DFT results

ordered Ba0.5Sr0.5Cu (#186) by r2SCAN+rVV10 -> unit cell volume 260.6 Å³, number of atoms in the cell 8
Nb2WCo5Ni4 (Pmm2) by DFT (PBEsol) -> unit cell volume (Z = 1) 138.7 Å³
V2Mn (#139) by DFT-LDA -> unit cell volume 69.23 Å³, number of formula units Z 2
Co5Ni2Cu (P3m1) by DFT (PBEsol) -> unit cell volume 84.69 Å³, number of atoms in the cell 8
AuI (P-3m1) by HSE06+D3 -> unit cell volume (4 atoms) 123.8 Å³
Ca6Mg2O (#225) by DFT (PBEsol) -> unit cell volume (Z = 4) 1040 Å³
LuCoH4 (#63) by DFT (r2SCAN) -> unit cell volume 195.4 Å³, number of formula units Z 4
Tl4HfS4 (#88) by DFT (PBE) -> unit cell volume (Z = 4) 1215 Å³
Ti2O (Cmcm) by DFT (r2SCAN) -> unit cell volume (12 atoms) 143.8 Å³
ZrMnZn4 (#216) by DFT (r2SCAN) -> unit cell volume 362.4 Å³, number of atoms in the cell 24
CaScTe2 (#164) by DFT (r2SCAN) -> unit cell volume (Z = 1) 117.4 Å³
stishovite (SiO2) by BKS (force field) -> unit cell volume 45.75 Å³, number of atoms in the cell 6, volume per atom 7.625 Å³
Na3In3GeO8 (R-3m) by DFT (r2SCAN) -> unit cell volume (hexagonal axes, Z = 3) 567.9 Å³
Mg2ScNbO6 (#123) by SevenNet-0+D3(BJ) (machine-learned potential) -> unit cell volume 126.1 Å³, number of formula units Z 1
Mn2TaSe6 (#12) by r2SCAN+rVV10 -> unit cell volume (18 atoms) 394.6 Å³
NbGe (#216) by DFT (r2SCAN) -> unit cell volume 197.7 Å³, number of atoms in the cell 8
rocksalt SrO (#225) by DFT (r2SCAN) -> unit cell volume (8 atoms) 137.4 Å³
RbMoBr3Cl3 (#8) by r2SCAN+U+rVV10 -> unit cell volume 506.7 Å³, number of formula units Z 2
ordered Hf1.5Zr1.5Al3C5 (#156) by PET-OMAD-S (machine-learned potential) -> unit cell volume 261.3 Å³, number of atoms in the cell 22
Hf4Sn2Bi5Sb (#42) by DFT (r2SCAN) -> unit cell volume 1225 Å³, number of formula units Z 4
Rb4HCl2Br (#10) by vdW-DF-cx -> unit cell volume 282.4 Å³, number of formula units Z 1, volume per atom 35.30 Å³
Mo3Co (#65) by DFT (PBEsol) -> unit cell volume 111.9 Å³, number of formula units Z 2, volume per atom 13.98 Å³
HfTiAsP (#186) by HSEsol -> unit cell volume 135.1 Å³, number of formula units Z 2
ordered Ta0.5Nb0.5 (#221) by DFT (PBE) -> unit cell volume (2 atoms) 36.37 Å³